Simulation summary

PBEsol+U predicts that TlCrOsO₆ (space group P312, #149) (remark: other calculations of this phase find no net moment) has a magnetic moment of 3.05 μB per formula unit. DFT (PBEsol) predicts that Fe₆PtNi (space group P4/mmm, #123) (remark: another spin order may be lower) has a magnetic moment per formula unit of 16.99 μB. DFT (r2SCAN) predicts that CoCr₂Se₃S (space group Cm, #8) has a total magnetic moment per formula unit of 0.00 μB. hybrid DFT (HSE06) predicts that BaHfN₂ (space group P4/nmm, #129) has a total magnetic moment of 0.00 μB per formula unit. DFT (r2SCAN) predicts that BaRhSn₄ (space group Pmma, #51) has a total spin moment of 0.00 μB/formula unit. DFT (r2SCAN) predicts that Ni2CuB2 (space group P-3m1) has a total magnetic moment of 0.00 μB/formula unit. DFT (r2SCAN) gives Y₄FeGa₆Ge₆ (space group Im3̄m, #229) a total magnetic moment per formula unit of 0.00 μB. r2SCAN+rVV10 gives SrCr4Se8 (space group R-3m) a magnetic moment of 10.52 μB/formula unit.